{"formula": "Sr2HfTe4", "sg": "No. 55", "xc": "r2SCAN+rVV10", "total magnetic moment [μB per formula unit]": 0.00}